First-principles data

When the (110) surface of Pt3O4 (Pm-3n) is calculated with r2SCAN, the work function is 6.09 eV.

We ran r2SCAN and r2SCAN+rVV10 on InSbSe (Pm) (remark: signs depend on the cell's orientation) and found that its ions' part of the Pockels coefficient (r33) is -3.65 pm/V, its ions' part of the Pockels coefficient (r11) is 0.34 pm/V, its ions' part of the Pockels coefficient (r62) is -0.08 pm/V, its ions' part of the Pockels coefficient (r53) is -0.29 pm/V, its ions' part of the Pockels coefficient (r21) is 0.04 pm/V and its ions' part of the Pockels coefficient (r13) is -1.42 pm/V.

We ran r2SCAN on Hf4FeP (P4/mcc) and found that its elastic constant (C11) is 218 GPa, its elastic constant (C12) is 115 GPa, its elastic constant (C13) is 95.8 GPa, its elastic constant (C33) is 194 GPa, its elastic constant (C44) is 65.3 GPa and its elastic constant (C66) is 48.2 GPa.

When Ca2La2Rh (P4/mmm) is calculated with r2SCAN (remark: metallic, and in good metals electrons carry most of the heat), the electronic thermal conductivity by Wiedemann Franz at 300 K is 11 W/(m K), the bulk over shear modulus is 2.02, the longitudinal sound speed is 3.73 km/s, the transverse sound speed is 2.04 km/s, the mean sound speed is 2.27 km/s, the Debye temperature is 204 K and the minimum lattice thermal conductivity is 0.39 W/(m K).

When Cu2Se3 (Pnma) is calculated with r2SCAN+rVV10, the calculated band gap is 0.00 eV.

When 3R-InSe (uniaxial strain ε = -1% along [1-100]) is calculated with r2SCAN+D3(BJ), the lowest optical phonon at the zone centre (negative if imaginary) is 40.26 cm⁻¹.

We ran r2SCAN on Ti (P6/mmm) and found that its electrons per atom (filled shells, Ti 3d) is 3.0 and its band centre from the Fermi level (filled shells, Ti 3d) is -1.37 eV.

We ran r2SCAN+rVV10 on C18H16O2 (P21/c) and found that its electron effective mass is 2.10 m_e.